Computed values

When MgSc2In [Fm-3m] is calculated with DFT-r2SCAN, the unit cell volume is 357.9 Å³ and the number of atoms in the cell is 16. When AuAgRb2S2 [P-6m2] is calculated with mBEEF, the conventional cell volume is 165.9 Å³ and the number of atoms in the cell is 6. When AuZr [Pmma] is calculated with DFT-PBEsol, the cell volume is 75.75 Å³ and the number of atoms in the cell is 4. When PuPbRb2O6 [R-3m] is calculated with DFT-r2SCAN, the volume of the unit cell (hexagonal axes, 60 atoms) is 973.8 Å³. We ran DFT-r2SCAN on PbCs2GeCl6 [Fm-3m] and found that its conventional cell volume (40 atoms) is 1309 Å³. We ran MACE-MPA-0 (machine-learned potential) on manganese disilicide [P6222] and found that its volume of the unit cell is 102.4 Å³ and its number of formula units Z is 3. We ran DFT-r2SCAN on ZnBa2Si [Amm2] and found that its volume of the unit cell is 270.8 Å³ and its number of atoms in the cell is 8. When Ca2BiSb2 [Immm] is calculated with BEEF-vdW, the unit-cell volume is 316.7 Å³ and the number of formula units Z is 2. When CrLiO3 [R3c] is calculated with DFT-r2SCAN, the conventional cell volume (hexagonal axes) is 274.2 Å³, the number of atoms in the cell is 30 and the volume per atom is 9.140 Å³. We ran MACE-MPA-0 (machine-learned potential) on Ni3MnSc2 [P63/mmc] and found that its unit cell volume is 170.0 Å³, its number of atoms in the cell is 12 and its volume per atom is 14.17 Å³. When CdPb2Te3 [P-3m1] is calculated with DFT (LDA), the unit cell volume is 180.1 Å³ and the number of atoms in the cell is 6. We ran DFT-PBE on cubic calcium hafnate and found that its volume of the unit cell (Z = 1) is 69.03 Å³ and its volume per atom is 13.81 Å³.